Simulation summary

| Crystal | Space group | Functional | Result |
|---|---|---|---|
| orthorhombic WNa5O4N | Cmc2_1 | HSE06 | calculated direct band gap 4.76 eV; calculated band gap with SOC 4.65 eV; calculated direct band gap with SOC 4.77 eV |
| tetragonal Y3Si2 | P4/mbm | PBEsol | lowest Γ-point phonon frequency excluding acoustic modes (imaginary reported as negative) 92.08 cm⁻¹; phonon-limited basal-plane resistivity at 300 K 80.80 micro-ohm cm; phonon-limited resistivity along the c axis at 300 K 94.41 micro-ohm cm; electron-phonon coupling strength λ 0.516; electronic MFP λe (T = 300 K) 2.563 nm |